Simulation summary

| Compound | Space group | Method | Calculated band gap [eV] |
|---|---|---|---|
| Os2HfSn | Fm-3m | HSE06 | 1.04 |